| compound | space group | system | functional | remark | result | measured |
|---|---|---|---|---|---|---|
| 1T-HfSe2 | P-3m1 | -1.5% uniaxial strain along [11-20], other dimensions held | CAM-B3LYP | - | calculated band gap Eg 3.51 eV | unstrained HfSe2 (P-3m1): band gap 1.1 eV |
| NaPdAu3C6N6 | P312 | at 12 GPa | DFT-PBEsol | doubtful: the average over energy may be far from the value at the Fermi level itself, and can even change the other way | electronic density of states near the Fermi level (within about 0.4 eV) 0.332 states/eV per atom | - |
| β-indium(II) selenide | - | uniaxial strain ε = +0.5% along [11-20] | PET-OMAD-S+D3(BJ) (machine-learned potential) | - | strain-induced change in total energy 0.086 meV per atom; uniaxial stress (+ tensile, − compressive) 0.234 GPa | - |
| Na2UO4 | Pbam | - | DFT-r2SCAN | - | formation energy from the elements -2.82 eV/atom | formation enthalpy -1897.7 kJ/mol (α, 298.15 K, solution calorimetry) |
| CaYbNi4Ge2 | P-6m2 | - | DFT-r2SCAN | - | electronic density of states at the Fermi level N(EF) 0.76 per eV per atom | - |
| RbCuRhCl6 | C2 | - | r2SCAN+rVV10 | - | average electron effective mass 19.00 m_e | - |
| CuPt-ordered Ga0.5Al0.5As | R3m | - | DFT-r2SCAN | - | calculated Kane parameter Ep for the transition across the lowest direct bandgap 12.16 eV | - |
| Mg2TaN3 | Cmc21 | - | PBE0 | - | calculated band gap Eg 4.97 eV | - |
| melt-quenched amorphous B2O3-Y2O3-SiO2 (molar ratio 61.4:14:24.6) | - | - | DFT-r2SCAN | a learned potential made the glass | static dielectric constant 6.20 | - |
| ZnNiMoO(PO4)2 | Pnma | - | DFT-HSE06 | - | magnitude of the largest Ni magnetic moment within atomic spheres 1.71 Bohr magnetons; magnitude of the largest Mo magnetic moment within atomic spheres 1.01 Bohr magnetons | - |
| vertical Bi2Te2S/BiOBr heterostructure of monolayers | - | - | r2SCAN+rVV10 | - | Eb 12.1 meV/Å^2; interlayer distance 3.60 Å; interfacial dipole 0.0555 eV | - |
| caesium tetrachlorozincate (Cs2ZnCl4) | I4/mmm | - | r2SCAN+D3(BJ)-ATM | - | lowest zone-centre optic mode frequency (negative when imaginary) 16.75 cm⁻¹; direction-averaged optical dielectric constant 2.869; orientationally averaged refractive index in the long-wavelength limit 1.694; birefringence Δn (ne − no) -0.038 | Cs2ZnCl4 (Pnma): refractive index 1.6 (at 589 nm, greatest principal value) |
| K4Nb8SiO18(PO4)4 | P-4m2 | - | DFT-r2SCAN | - | n-type DOS effective mass 4.6 m_e; conduction-band effective DOS at 300 K 2.5e+20 cm^-3; energy separation to the next conduction band 0.36 eV; valence-band hole effective mass 8.4 m_e; hole density-of-states effective mass 7.2 m_e; valence-band effective DOS at 300 K 4.9e+20 cm^-3 | - |
| SrCaRhGa | R3m | - | DFT-PBEsol | - | bulk modulus B0 29 GPa | - |
| BaGaTeO6 | P-31c | - | DFT-r2SCAN | - | electronic density of states at the Fermi level N(EF) 0.69 per eV per atom | - |
| Li3Nd2(BO3)3 | P21/c | - | DFT-HSE06 | 4f levels left out | calculated smallest valence-to-conduction band separation at the same k-point 6.50 eV | - |